HSE06 gives Ba2BeTiO5 (space group Imm2) a calculated band gap of 3.25 eV.